Computed values

compound, space group, system, theory, remark, result
OsPS, #14, hole transport, r2SCAN + spin-orbit coupling, "The undoped crystal's own electrons and holes change the coefficient by 10 μV/K or more up to 10¹⁹ per cm³ at 900 K, and the second set's often at heavier doping and lower temperature too. Those values hang on the gap, and on giving electrons and holes the same relaxation time. r2SCAN usually makes a gap too narrow. HSE06 gives these bands a gap of 1.56 eV", Seebeck coefficient α for a doping density of 1e+18/cm³ at room temperature 641 μV K⁻¹; Seebeck coefficient α for a doping density of 1e+19/cm³ at room temperature 447 μV K⁻¹; Seebeck coefficient α for a doping density of 1e+20/cm³ at room temperature 279 μV K⁻¹; Seebeck coefficient α for a doping density of 1e+21/cm³ at room temperature 129 μV K⁻¹
Zr2ON2, P1, electrons, HSE06 + spin-orbit coupling, -, Seebeck coefficient α for a doping density of 1e+18/cm³ at room temperature -436 μV K⁻¹; Seebeck coefficient α for a doping density of 1e+19/cm³ at room temperature -242 μV K⁻¹; Seebeck coefficient α for a doping density of 1e+20/cm³ at room temperature -84 μV K⁻¹
ordered Sr0.5Ca0.5S, #166, conduction electrons, HSE06 + spin-orbit coupling, -, Seebeck coefficient α for a doping density of 1e+18/cm³ at room temperature -494 μV K⁻¹; Seebeck coefficient α for a doping density of 1e+19/cm³ at room temperature -298 μV K⁻¹; Seebeck coefficient α for a doping density of 1e+20/cm³ at room temperature -124 μV K⁻¹; Seebeck coefficient α for a doping density of 1e+21/cm³ at room temperature -31 μV K⁻¹
hexagonal thulium trihydride, #165, conduction electrons, r2SCAN + spin-orbit coupling, "The undoped crystal's own electrons and holes change the coefficient by 10 μV/K or more up to 10¹⁹ per cm³ at 300 K, up to 10²⁰ at 600 K and up to 10²⁰ at 900 K, and the second set's often at heavier doping and lower temperature too. Those values, of which some even have their sign reversed, hang on the gap, and on giving electrons and holes the same relaxation time. r2SCAN can close a real gap. In the DFT code and without spin-orbit coupling, HSE06 gives these bands a gap of 0.12 eV", Seebeck coefficient α for a doping density of 1e+18/cm³ at room temperature 3 μV K⁻¹; Seebeck coefficient α for a doping density of 1e+19/cm³ at room temperature -13 μV K⁻¹; Seebeck coefficient α for a doping density of 1e+20/cm³ at room temperature -49 μV K⁻¹